| formula | space group | functional | result |
|---|---|---|---|
| VCoRhSn | F-43m | r2SCAN | conventional cell volume (Z = 4) 232.5 Å³; volume per atom 14.53 Å³ |
| NaCaAu2As2 | P-6m2 | r2SCAN | unit cell volume (6 atoms) 137.1 Å³ |
| Na3Mg2H7 | I4/mmm | r2SCAN | conventional cell volume 283.7 Å³; number of atoms in the cell 24 |
| AgNi5Se8 | F-43m | r2SCAN | unit cell volume 1053 Å³; number of atoms in the cell 56; volume per atom 18.80 Å³ |
| KBiZn2Se4 | P-3m1 | HSE06 | unit cell volume 215.8 Å³; number of atoms in the cell 8 |
| Ti2NbCN2 | Immm | SevenNet-0 (machine-learned potential) | cell volume (12 atoms) 123.2 Å³; volume per atom 10.27 Å³ |
| Ba6Ag2S | P21/c | r2SCAN | volume of the conventional unit cell (Z = 2) 825.8 Å³; volume per atom 45.88 Å³ |
| Sc2ZrGa | Pmm2 | PBEsol | volume of the unit cell (Z = 1) 81.87 Å³ |